{"compound": "Zn2SiSe4", "space_group": "#121", "method": "DFT-r2SCAN", "elastic shear modulus [GPa]": 24.8, "Young's modulus E [GPa]": 62.5, "transverse contraction ratio": 0.26, "crystallographic density D_x [g cm⁻³]": 4.69, "bulk modulus B [GPa]": 42.8, "universal anisotropy": 1.2}
{"compound": "Ag4P2S7", "space_group": "#15", "system": "electrons in the conduction band", "method": "r²SCAN+SOC", "thermopower S with 1e+18 carriers/cm³ at room temperature [μV/K]": -534, "thermopower S with 1e+19 carriers/cm³ at room temperature [μV/K]": -337, "thermopower S with 1e+20 carriers/cm³ at room temperature [μV/K]": -149}
{"compound": "CrFeNi2", "space_group": "#119", "method": "DFT-r2SCAN", "Cr 3d partial density of states at the Fermi level per eV per Cr atom": 0.72, "Fe 3d partial density of states at the Fermi level per eV per Fe atom": 0.35, "Ni 3d partial density of states at the Fermi level per eV per Ni atom": 0.74}
{"compound": "brannerite-type cadmium metavanadate", "method": "r²SCAN shifted to the HSE06 gap", "n(0)": 2.31, "optical permittivity ε_opt": 5.33, "589 nm refractive index": 2.42, "long-wavelength Δn": 0.233, "birefringence at 589 nm": 0.271, "Abbe number": 16}